Simulation summary

murdochite-type MnNi6O8 / PBE (remark: not the ground state) / magnetic moment 13.78 μB/formula unit
Ru2CaO6 in P-31m, trigonal / HSE06 / magnetic moment 0.00 μB/formula unit
iron(II) bromide in C2/m, monoclinic / r2SCAN+rVV10 (remark: not the ground state) / magnetic moment 0.00 μB/formula unit
Ag3BiCl7 in Cm / rev-vdW-DF2 (remark: the magnetic order is undecided) / magnetic moment 1.0 μB/formula unit
PrRhNiSnSb in P4/nmm / PBEsol+SOC (remark: another spin order may be lower) / magnetic moment 2.23 μB/formula unit
Cs5Al2F11 in P4mm / r²SCAN / magnetic moment 0.00 μB/formula unit
PdSb7Te16F48 in P1, triclinic / r2SCAN+rVV10 (remark: the magnetic order is undecided) / magnetic moment 0.98 μB/formula unit
BeThB in P63/mmc, hexagonal / r²SCAN / magnetic moment 0.00 μB/formula unit
CoTbN2 in P4/mmm, tetragonal / r²SCAN (remark: 4f moments left out; the magnetic order is undecided) / magnetic moment 0.00 μB/formula unit
RhMnB in Amm2, orthorhombic / r²SCAN (remark: the magnetic order is undecided) / magnetic moment 1.57 μB/formula unit
NiFeB2 in P21/c, monoclinic / PBE / magnetic moment 0.19 μB/formula unit
Th6N5F in C2/m, monoclinic / PBEsol / magnetic moment 0.00 μB/formula unit
Ru2NdSi2 in I4/mmm, tetragonal / r²SCAN (remark: 4f moments left out) / magnetic moment 0.00 μB/formula unit
KCd2GaTe4 in I-4 / r²SCAN / magnetic moment 0.00 μB/formula unit
GdMg in P4/mmm / r²SCAN / magnetic moment 0.00 μB/formula unit
chalcopyrite lithium indium diselenide / r2SCAN+rVV10 / magnetic moment 0.00 μB/formula unit
NaBaSb in P-62m / r2SCAN+rVV10 / magnetic moment 0.00 μB/formula unit
Ni16Mg6Ge7 in Fm-3m, cubic / r²SCAN / magnetic moment 0.00 μB/formula unit
USn2Bi in P4/mmm / r²SCAN / magnetic moment 0.00 μB/formula unit
Au3PTe4 in Pmn21, orthorhombic / r2SCAN+rVV10 / magnetic moment 0.00 μB/formula unit
Fe9Ca2Sr2O17 in C2, monoclinic / r²SCAN (remark: another spin order may be lower) / magnetic moment 14.01 μB/formula unit
AlSbO3 in C2/m, monoclinic / PBE / magnetic moment 0.00 μB/formula unit
Rh2CoFe5 in P42/mmc, tetragonal / r²SCAN (remark: another spin order may be lower) / magnetic moment 18.64 μB/formula unit
AlScCa3Sb4 in Cc, monoclinic / r²SCAN / magnetic moment 0.00 μB/formula unit
double perovskite RuLa2LiO6 / r²SCAN / magnetic moment 0.00 μB/formula unit
HfMg2As in P4/nmm, tetragonal / r2SCAN+rVV10 / magnetic moment 0.00 μB/formula unit
Zr2Fe3Si in P63/mmc / r²SCAN / magnetic moment 4.43 μB/formula unit
CdPdNpO6 in P-31c / r²SCAN / magnetic moment 0.00 μB/formula unit
LiMn6Ge4Bi2 in P6/mmm, hexagonal / r²SCAN / magnetic moment 0.00 μB/formula unit
Y2SbO8As in P2/c, monoclinic / r²SCAN / magnetic moment 0.00 μB/formula unit
Ni4Pt3Fe4Mn in Pmmm, orthorhombic / optB86b-vdW (remark: another spin order may be lower) / magnetic moment 18.26 μB/formula unit
Ga6Pt4Zr in P-6m2, hexagonal / r²SCAN / magnetic moment 0.00 μB/formula unit